compound & space group & functional & result \\
\hline
LaPoI & Pmmn & r²SCAN+rVV10 shifted to the HSE06 gap & refractive index at long wavelengths 2.52; electronic permittivity 6.36; refractive index at 589 nm 2.89; birefringence at long wavelengths 0.276; birefringence at 589 nm 0.533; onset of direct absorption at 1 per μm 2.62 eV \\
Sr2MnGaTe5 & Cmc2_1 & r²SCAN+rVV10 & mean phonon frequency (Sr) 99 cm-1; mean phonon frequency (Mn) 146 cm-1; mean phonon frequency (Ga) 161 cm-1; mean phonon frequency (Te) 92 cm-1 \\